DFT results

* fcc silver: GFN1-xTB (tight binding) unit cell volume (4 atoms) 75.69 Å³
* Pd2CoAu (P4/mmm): EAM (force field) unit cell volume (Z = 1) 58.01 Å³
* MnCu2 (P21/m): SevenNet-l3i5 (machine-learned potential) (remark: doubtful: it relaxed to a cell whose proportions differ from the given one's by over 8%) unit cell volume 75.90 Å³, number of atoms in the cell 6
* Lu4Hf3O12 (P-1): r2SCAN meta-GGA unit cell volume 476.9 Å³, number of atoms in the cell 38
* Cs5Au5HgBi4 (P2/c): r2SCAN meta-GGA unit cell volume 1266 Å³, number of formula units Z 2, volume per atom 42.20 Å³
* Zr2SSeTe2 (P3m1): rVV10 unit cell volume 166.6 Å³, number of formula units Z 1
* Na4Br3Cl (Pm-3m): PET-OMAD-S+D3(BJ) (machine-learned potential) unit cell volume 189.5 Å³, number of formula units Z 1
* antifluorite Li2S (Fm-3m): r2SCAN+D4 unit cell volume (12 atoms) 182.4 Å³, volume per atom 15.20 Å³
* Pb2ZnF6 (P42/ncm): r2SCAN meta-GGA unit cell volume 508.0 Å³, number of formula units Z 4
* BaScSi (P4/nmm): r2SCAN+rVV10 unit cell volume 173.4 Å³, number of atoms in the cell 6
* ordered PtGe0.25Si0.75 (Pm): PET-MAD-S 1.6 (machine-learned potential) unit cell volume (8 atoms) 123.8 Å³
* SnPbMg2SeTe3 (Pm): HSE06 hybrid DFT unit cell volume (Z = 1) 267.2 Å³
* La2Pd4Zn3 (Cmce): r2SCAN meta-GGA unit cell volume 680.4 Å³, number of formula units Z 4
* Hf2Zr3Al (Pmc21): r2SCAN meta-GGA unit cell volume 261.7 Å³, number of atoms in the cell 12
* ordered WS1.25Se0.75 (Pm): PET-OMat-S+D3(BJ) (machine-learned potential) unit cell volume (12 atoms) 222.4 Å³
* Ba2Rh4Ga2AsP (Amm2): r2SCAN meta-GGA unit cell volume 421.1 Å³, number of formula units Z 2, volume per atom 21.05 Å³
* CeCuSe2 (P21/c): r2SCAN meta-GGA unit cell volume (16 atoms) 365.4 Å³
* calcium stannate (CaSnO3) (R-3): DFT (PBE) unit cell volume (hexagonal axes) 416.1 Å³, number of formula units Z 6
* Y2Pd3AuSn4 (P-4m2): r2SCAN meta-GGA unit cell volume (Z = 1) 219.2 Å³
* Zr8P3S9 (R-3m): r2SCAN+rVV10 unit cell volume (hexagonal axes, Z = 3) 1254 Å³
* Sr2MgP2 (Ibam): r2SCAN+rVV10 unit cell volume 526.8 Å³, number of formula units Z 4, volume per atom 26.34 Å³
* Cd2ZnSeTe2 (I-4m2): DFT (PBEsol) unit cell volume (12 atoms) 359.9 Å³, volume per atom 30.00 Å³
* HfVC (Pnma): MACE-MPA-0 (machine-learned potential) unit cell volume (Z = 4) 165.2 Å³, volume per atom 13.77 Å³
* Cd3AlGa2Bi3Te3 (Cm): r2SCAN meta-GGA unit cell volume 806.3 Å³, number of formula units Z 2
* BiVO2(SeO3)2 (P21/c): RPBE (remark: it relaxed far from the starting structure) unit cell volume 2018 Å³, number of formula units Z 8
* LaCo2Ge2 (I4/mmm): r2SCAN meta-GGA unit cell volume 170.0 Å³, number of formula units Z 2, volume per atom 17.00 Å³
* lithium gallium selenide (LiGaSe2) (I-42d): PET-OMat-S (machine-learned potential) unit cell volume 384.9 Å³, number of formula units Z 4
* Hf2Pt2GaBi (Pmn21): PET-OMat-S (machine-learned potential) unit cell volume (12 atoms) 257.9 Å³, volume per atom 21.50 Å³
* BaCaCd2Bi4 (Imma): DFT (PBEsol) unit cell volume 962.5 Å³, number of atoms in the cell 32
* La4CoSb2 (Cmmm): HISS+SOC unit cell volume (14 atoms) 415.1 Å³
* B2 CdLa: PET-MAD-S 1.6 (machine-learned potential) unit cell volume (2 atoms) 60.18 Å³
* YTi3B8 (P6/mmm): r2SCAN meta-GGA unit cell volume (12 atoms) 111.7 Å³